Computed values

Compound & Space group & Theory & Remark & Result \\
\hline
In2Ga3BSb6 & P3m1 & DFT-LDA & - & volume of the conventional unit cell (12 atoms) 335.7 Å³ \\
WRu3SiGe & I4/mmm & GGA-PBEsol & - & volume of the conventional unit cell 320.9 Å³; number of atoms in the cell 24 \\
Ti3C2Si & P6_3/mmc & PET-OMat-S (machine-learned potential) & - & volume of the conventional unit cell (Z = 2) 145.4 Å³ \\
GaAl7O12 & R-3 & r2SCAN meta-GGA & - & volume of the conventional unit cell (hexagonal axes) 1037 Å³; number of formula units Z 6 \\
K8PdI6 & Fm-3m & r²SCAN+rVV10 & - & volume of the conventional unit cell (60 atoms) 2778 Å³ \\
LiZr2Tc & Fm-3m & r2SCAN meta-GGA & - & volume of the conventional unit cell (16 atoms) 288.0 Å³ \\
rock-salt ScN & Fm-3m & GGA-PBEsol & - & volume of the conventional unit cell (8 atoms) 89.47 Å³ \\
NdAgAs2 & P4/nmm & r2SCAN meta-GGA & - & volume of the conventional unit cell (Z = 2) 173.8 Å³; volume per atom 21.72 Å³ \\
Mg2La3Pt2AuIn & Amm2 & MACE-MPA-0 (machine-learned potential) & - & volume of the conventional unit cell (18 atoms) 437.2 Å³ \\
BaAs3 & C2/m & HSE06 hybrid DFT & - & volume of the conventional unit cell (32 atoms) 896.6 Å³ \\
Th2N2Se & P-3m1 & r2SCAN meta-GGA & - & volume of the conventional unit cell (5 atoms) 101.7 Å³; volume per atom 20.34 Å³ \\
K4CdP2 & R-3m & r2SCAN meta-GGA & - & volume of the conventional unit cell (hexagonal axes, 21 atoms) 757.9 Å³; volume per atom 36.09 Å³ \\
HfIr & P4/mmm & MS2 & - & volume of the conventional unit cell 33.79 Å³; number of formula units Z 1; volume per atom 16.90 Å³ \\
WP2Se7 & P1 & r²SCAN+rVV10 & - & volume of the conventional unit cell (Z = 4) 1027 Å³ \\
spinel CdCr2Se4 & - & vdW-DF2 & - & volume of the conventional unit cell 1393 Å³; number of formula units Z 8 \\
Fe3Pd & Pm-3m & DFT-LDA & not the ground state; doubtful & volume of the conventional unit cell 44.81 Å³; number of atoms in the cell 4 \\
Ge5Si7 & Cm & GGA-PBEsol & - & volume of the conventional unit cell 505.7 Å³; number of formula units Z 2; volume per atom 21.07 Å³ \\
AlGa3Se2S2 & Pm & r²SCAN+D3(BJ) & - & volume of the conventional unit cell 185.4 Å³; number of formula units Z 1 \\
ZrTaTi6Si8 & Pmm2 & GGA-PBE & - & volume of the conventional unit cell (Z = 1) 244.8 Å³ \\
MnFeSn4 & I422 & GGA-PBE & - & volume of the conventional unit cell 235.0 Å³; number of formula units Z 2 \\
GePbCSn & P3m1 & r2SCAN meta-GGA & - & volume of the conventional unit cell (Z = 2) 188.4 Å³ \\
YAlO3 & P2_1/m & HSE06 hybrid DFT & - & volume of the conventional unit cell (10 atoms) 133.4 Å³; volume per atom 13.34 Å³ \\
Cd4ZnTe5 & I-4 & r²SCAN+rVV10 & - & volume of the conventional unit cell 663.4 Å³; number of formula units Z 2 \\
BaCdAsF & P4/nmm & GGA-PBEsol & - & volume of the conventional unit cell 181.6 Å³; number of atoms in the cell 8; volume per atom 22.70 Å³ \\